With PET-OMAD-S (machine-learned potential), we obtain for monoclinic Nb6C5 a unit cell volume (22 atoms) of 263.2 Å³ and a volume per atom of 11.96 Å³.